{"compound": "Fr₂ZrW₃O₁₂", "space_group": "#5", "system": "W monovacancy, 2b site (0, 0.48, 0.5)", "method": "r2SCAN with HSE06 band edges", "remark": "further charges may be stable", "charge-state transition level (-/+) referenced to the VBM [eV]": 2.08, "charge-state transition level (-/+) under the CBM [eV]": 2.30, "charge-state transition level (4-/-) referenced to the VBM [eV]": 2.46, "charge-state transition level (4-/-) under the CBM [eV]": 1.92}
{"compound": "strontium dihydroxide", "space_group": "#62", "system": "substitutional Cl on the O site", "method": "DFT-HSE06", "charge-state transition level (-/+) referenced to the VBM [eV]": 4.33, "charge-state transition level (-/+) under the CBM [eV]": 1.59}
{"compound": "Ba₂Si₅N₈", "space_group": "#31", "system": "N-on-Si antisite, site at 0 0.95 0.69, multiplicity 2, Wyckoff letter a", "method": "DD-RSH-CAM", "remark": "further charges may be stable", "charge-state transition level (0/+) referenced to the VBM [eV]": 1.39, "charge-state transition level (0/+) under the CBM [eV]": 3.52, "charge-state transition level (-/0) referenced to the VBM [eV]": 3.77, "charge-state transition level (-/0) under the CBM [eV]": 1.14}
{"compound": "LiNbO3-type zinc metagermanate", "system": "O monovacancy", "method": "r2SCAN with HSE06 band edges", "remark": "further charges may be stable", "charge-state transition level (0/2+) referenced to the VBM [eV]": 2.73, "charge-state transition level (0/2+) under the CBM [eV]": 0.94}
{"compound": "Y₄Zr₃O₁₂", "space_group": "#2", "system": "H interstitial", "method": "r2SCAN with HSE06 band edges", "remark": "further charges may be stable", "charge-state transition level (-/+) referenced to the VBM [eV]": 3.52, "charge-state transition level (-/+) under the CBM [eV]": 2.31}
{"compound": "luzonite-type InGa₃P₄", "space_group": "#215", "system": "In monovacancy", "method": "r2SCAN with HSE06 band edges", "remark": "further charges may be stable", "charge-state transition level (+/3+) referenced to the VBM [eV]": 0.57, "charge-state transition level (+/3+) under the CBM [eV]": 1.47, "charge-state transition level (-/+) referenced to the VBM [eV]": 0.85, "charge-state transition level (-/+) under the CBM [eV]": 1.19, "charge-state transition level (2-/-) referenced to the VBM [eV]": 0.89, "charge-state transition level (2-/-) under the CBM [eV]": 1.16}
{"compound": "Sr₂Bi₂O₂S₃", "space_group": "#12", "system": "Sr-on-Bi antisite", "method": "DFT-HSE06", "charge-state transition level (-/0) referenced to the VBM [eV]": 0.00, "charge-state transition level (-/0) under the CBM [eV]": 2.08}
{"compound": "AgCuHgSiSe4", "space_group": "I-4", "system": "interstitial H", "method": "DFT-HSE06", "charge-state transition level (0/+) referenced to the VBM [eV]": 0.85, "charge-state transition level (0/+) under the CBM [eV]": 0.00}
{"compound": "monoclinic gallium sesquioxide", "system": "complex formed by substitutional C on the O site and substitutional Li on the Ga site", "method": "PBE0", "remark": "C_O–Li_Ga(-1) has rearranged away from the named sites", "charge-state transition level (-/2+) referenced to the VBM [eV]": 3.86}
{"compound": "Na₂HfSi₂O₇", "space_group": "#2", "system": "substitutional Dy on the Na site, 2i site at (0.26, 0.15, 0.51)", "method": "DFT-HSE06", "remark": "further charges may be stable; 4f levels left out", "charge-state transition level (0/2+) referenced to the VBM [eV]": 5.60, "charge-state transition level (0/2+) under the CBM [eV]": 0.88}
{"compound": "GaAlP₂", "space_group": "#115", "system": "P-on-Ga antisite", "method": "r2SCAN with HSE06 band edges", "charge-state transition level (+/2+) referenced to the VBM [eV]": 1.04, "charge-state transition level (+/2+) under the CBM [eV]": 1.25, "charge-state transition level (0/+) referenced to the VBM [eV]": 1.40, "charge-state transition level (0/+) under the CBM [eV]": 0.89, "charge-state transition level (-/0) referenced to the VBM [eV]": 2.11, "charge-state transition level (-/0) under the CBM [eV]": 0.17}
{"compound": "K3Al2As3", "space_group": "P21/m", "system": "Mn on Al's site", "method": "DFT-HSE06", "remark": "further charges may be stable", "charge-state transition level (-/0) referenced to the VBM [eV]": 0.49, "charge-state transition level (-/0) under the CBM [eV]": 1.60}
{"compound": "CdSO4·H2O", "space_group": "P21/c", "system": "interstitial H", "method": "r2SCAN with HSE06 band edges", "charge-state transition level (-/+) referenced to the VBM [eV]": 4.27}
{"compound": "Sr₂RhTaO₆", "space_group": "#87", "system": "substitutional vanadium on the Rh site", "method": "DFT-HSE06", "charge-state transition level (+/2+) referenced to the VBM [eV]": 0.39, "charge-state transition level (+/2+) under the CBM [eV]": 2.63, "charge-state transition level (0/+) referenced to the VBM [eV]": 1.32, "charge-state transition level (0/+) under the CBM [eV]": 1.69, "charge-state transition level (-/0) referenced to the VBM [eV]": 2.86, "charge-state transition level (-/0) under the CBM [eV]": 0.16}
{"compound": "disilicon dinitride oxide", "space_group": "#36", "system": "complex formed by substitutional Al on the Si site and a N monovacancy", "method": "PBE0", "remark": "Al_Si–v_N(+2) can rearrange into a lower defect; Al_Si–v_N can rearrange into a lower defect", "charge-state transition level (0/2+) referenced to the VBM [eV]": 1.35}
{"compound": "bismuth silicon oxide", "space_group": "#197", "system": "substitutional As on the Si site", "method": "r2SCAN with HSE06 band edges", "charge-state transition level (-/+) referenced to the VBM [eV]": 2.96}
{"compound": "Rb₂Cd(SeO₃)₂", "space_group": "#166", "system": "substitutional N on the O site", "method": "DFT-HSE06", "charge-state transition level (0/+) referenced to the VBM [eV]": 0.89, "charge-state transition level (0/+) under the CBM [eV]": 4.56, "charge-state transition level (-/0) referenced to the VBM [eV]": 2.36, "charge-state transition level (-/0) under the CBM [eV]": 3.09}
{"compound": "KY₃F₁₀", "space_group": "#225", "system": "substitutional Zr on the Y site", "method": "r2SCAN with HSE06 band edges", "remark": "further charges may be stable", "charge-state transition level (0/+) referenced to the VBM [eV]": 7.11, "charge-state transition level (0/+) under the CBM [eV]": 2.06, "charge-state transition level (-/0) referenced to the VBM [eV]": 8.22, "charge-state transition level (-/0) under the CBM [eV]": 0.95, "charge-state transition level (3-/-) referenced to the VBM [eV]": 8.61, "charge-state transition level (3-/-) under the CBM [eV]": 0.55}
{"compound": "amorphous Al3O3N", "system": "C on N's site, mean over sites", "method": "DFT-r2SCAN", "remark": "the same calculation in HSE06 failed its lab check in oxides; a learned potential made the glass", "charge-state transition level (+/2+) referenced to the VBM [eV]": 0.50, "charge-state transition level (0/+) referenced to the VBM [eV]": 0.95, "charge-state transition level (-/0) referenced to the VBM [eV]": 1.55, "charge-state transition level (0/2+) referenced to the VBM [eV]": 0.73, "charge-state transition level (-/+) referenced to the VBM [eV]": 1.25}
{"compound": "amorphous SiN₁.₃₃₃", "system": "substitutional In on the Si site, mean value for the sites sampled", "method": "DFT-r2SCAN", "remark": "the same calculation in HSE06 failed its lab check in oxides; a learned potential made the glass", "charge-state transition level (-/0) referenced to the VBM [eV]": 0.31, "charge-state transition level (2-/-) referenced to the VBM [eV]": 2.66, "charge-state transition level (3-/2-) referenced to the VBM [eV]": 2.79, "charge-state transition level (3-/-) referenced to the VBM [eV]": 2.73}
{"compound": "4H-aluminium nitride", "system": "N monovacancy, site at 0 0 0.31, multiplicity 2, Wyckoff letter a", "method": "DFT-HSE06", "charge-state transition level (-/0) referenced to the VBM [eV]": 4.65, "charge-state transition level (-/0) under the CBM [eV]": 0.66}
{"compound": "Bi2(SeO3)3", "space_group": "P21/c", "system": "interstitial O", "method": "DFT-HSE06", "remark": "further charges may be stable", "charge-state transition level (2-/0) referenced to the VBM [eV]": 2.80, "charge-state transition level (2-/0) under the CBM [eV]": 1.98}
{"compound": "SrCuScSe3", "space_group": "P21/m", "system": "La on Sr's site", "method": "DD-RSH-CAM", "charge-state transition level (0/+) referenced to the VBM [eV]": 1.76, "charge-state transition level (0/+) under the CBM [eV]": 0.03}
{"compound": "Cd₃BeSe₄", "space_group": "#215", "system": "substitutional Al on the Be site", "method": "DFT-HSE06", "charge-state transition level (0/+) referenced to the VBM [eV]": 2.10, "charge-state transition level (0/+) under the CBM [eV]": 0.02}